Computed values

| crystal | space group | case | theory | result |
|---|---|---|---|---|
| TaW3Si8 | C2/m | +3.6% shear strain between [001] and [010] | PET-OMAD-S (machine-learned potential) | energy relative to the unstrained cell 8.489 meV/atom; shear stress 5.514 GPa |
| monoclinic Sr₂ZnAsN | P2₁/m | at a temperature of 300 K | r2SCAN | median speed (heat carriers along the worst direction) 1.6 km/s; median lifetime (heat carriers along the worst direction) 14 ps |
| tetragonal Rb₃Mg₂Cl₇ | I4/mmm | - | HSE06 | calculated least direct gap 6.48 eV |
| monoclinic Ti₄RhIr | C2/m | - | r2SCAN | interband ε2 (0.5 eV) 46; interband ε2 (0.75 eV) 52; interband ε2 (1 eV) 44; interband ε2 (1.25 eV) 34; interband ε2 (1.5 eV) 32; interband ε2 (2 eV) 35 |
| Fm-3m TiN(100) on R-3m B6O(10-11) | - | - | r2SCAN+rVV10 | shortest distance across 1.61 Å; interface dipole -2.76 eV |
| CaPt2O4 | P42/mmc | - | r2SCAN | density of states within about 0.4 eV of the Fermi level 0.606 states/eV per atom |
| Au4In10Bi | P-1 | neutral B interstitial, 30-atom cell | r2SCAN+SOC | density of states within about 0.4 eV of the Fermi level 0.345 states/eV per atom |
| tetragonal LuCr₂Ga₄ | I4/mmm | - | r2SCAN | density 8.10 g/cm³; energy above competing phases 38 meV/atom; cohesive energy 3.54 eV/atom; states at Fermi level 0.31 per eV per atom |